Computed values

Zn2Co (space group No. 12) by PET-OMat-S (machine-learned potential) -> Debye temperature ΘD from the average sound velocity 336.6 K
Al5InNP3As2 (space group No. 6) by PET-OMAD-S (machine-learned potential) -> Debye temperature ΘD from the average sound velocity 413.2 K
TiRh2Cu (space group P4/mmm) by hybrid DFT (HSE06) -> Debye temperature ΘD from the average sound velocity 431.9 K
GeSi5C6 (space group No. 21) by PET-OMAD-S (machine-learned potential) -> Debye temperature ΘD from the average sound velocity 1001 K
Ca3PbH2 (space group No. 63) by hybrid DFT (HSE06) -> Debye temperature ΘD from the average sound velocity 296.9 K
Ga2Al3P3As2 (space group No. 44) by PET-OMAD-S (machine-learned potential) -> Debye temperature ΘD from the average sound velocity 398.4 K
Li4SnO4 (space group No. 63) by rigid-ion Morse (force field) -> Debye temperature ΘD from the average sound velocity 480.6 K
MnCo2Ni2 (space group No. 12) by DFT (r2SCAN) (remark: doubtful) -> Debye temperature ΘD from the average sound velocity 420.3 K